DFT results

Crystal; Symmetry; Case; Functional; Remark; Result
Cl4GaNa; P2_12_12_1; hole-type charge carriers; r2SCAN+SOC; The holes are so heavy that they may hop rather than move in bands, which the calculation assumes; "thermoelectric power at 300 K and a carrier density of 1e+18 cm⁻³ 730 μV K⁻¹; thermoelectric power at 300 K and a carrier density of 1e+19 cm⁻³ 532 μV K⁻¹; thermoelectric power at 300 K and a carrier density of 1e+20 cm⁻³ 336 μV K⁻¹; thermoelectric power at 300 K and a carrier density of 1e+21 cm⁻³ 153 μV K⁻¹"
Cu2HgSiSe3S; Cm; at 300 K; DFT (r2SCAN); -; "cubic-to-harmonic force ratio in percent at classical thermal displacements 23; percentage of the inverse lifetime of heat-carrying phonons due to four-phonon collisions 22; off-diagonal contribution to lattice thermal conductivity in percent 8"
Br2ClNY2; C2/m; -; r2SCAN+rVV10; -; "average on-site IFC (Y) 184 N/m; average on-site IFC (N) 189 N/m; average on-site IFC (Br) 72 N/m; average on-site IFC (Cl) 81 N/m"
La2RhB10; Pbam; -; DFT (r2SCAN); -; cell volume per atom 10.8 Å^3/atom
CdHg3O4; C2; -; r2SCAN+rVV10; -; bulk modulus K 57 GPa
Cr2HoNaO8; I-4m2; -; hybrid DFT (HSE06); 4f levels left out; calculated energy gap 3.48 eV
BaMg3Sn2; C2/m; at 300 K; DFT (r2SCAN); "metallic, and in good metals electrons carry most of the heat; the lattice part leaves out scattering by electrons, so may be too high"; "phonon thermal conductivity (κph) 2.1 W/m-K; lattice thermal conductivity κl in the absence of isotopic disorder 2.1 W/m-K; lattice contribution to the thermal conductivity with 100 nm grains 1.5 W/m-K; phonon thermal diffusivity Dph 1.5 mm²/s; CV/V 1.37 MJ/(m³ K); heat-capacity-weighted phonon–phonon linewidth in per cent of frequency 2.1"
RbNpI2Br6; P-1; -; hybrid DFT (HSE06); -; calculated energy gap 1.15 eV
film of Ta2C(01-11) on YB2(11-20); -; -; r2SCAN+rVV10; -; "W_sep 3.52 J/m2; closest atomic contact across the interface 2.23 Å; contact potential difference (CPD) 1.51 eV"
AlCaPd; Pnma; -; DFT (r2SCAN); -; "occupation n_4d per Pd atom 9.5; occupied Pd 4d band centre relative to EF -3.44 eV; occupation n_3p per Al atom 2.5; occupied Al 3p band centre relative to EF -2.47 eV"
AsRhSb; P2_1/c; -; r2SCAN+rVV10; -; "shear elastic modulus 83 GPa; Young's modulus 206 GPa"
CdPPd5; P4/mmm; -; DFT (r2SCAN); -; N(EF) 0.30 per eV per atom
GaIn3P3Sb; Cm; -; MACE-MPA-0 (machine-learned potential); -; lowest zone-center optical phonon frequency (negative if imaginary) 45.71 cm⁻¹
ScNb3(PO4)6; R3; -; DFT (r2SCAN); -; "EFG Vzz (Sc) 0.77 ×10²¹ V/m²; electric field gradient asymmetry η at the scandium nucleus 0.00; unsigned quadrupole coupling constant (QCC) of Sc 4.12 MHz; highest zero-field quadrupole resonance frequency of the Sc nuclei 0.882 MHz"
Ba2Pt4ScSn3; P-4m2; -; DFT (r2SCAN); -; "colour parameter L* 72; redness (a*) 4; yellowness (b*) -1; C* value in CIELAB color space 4"
BaPdTe; I41md; holes; r2SCAN+SOC; The undoped crystal's own electrons and holes change the coefficient by 10 μV/K or more up to 10¹⁸ per cm³ at 600 K and up to 10¹⁹ at 900 K, and the second set's often at heavier doping and lower temperature too. Those values hang on the gap, and on giving electrons and holes the same relaxation time. r2SCAN usually makes a gap too narrow. HSE06 gives these bands a gap of 1.08 eV; "(PF/τ)_max (300 K) 20 ×10¹⁰ W/(m K² s); (PF/τ)_max (600 K) 49 ×10¹⁰ W/(m K² s); (PF/τ)_max (900 K) 70 ×10¹⁰ W/(m K² s)"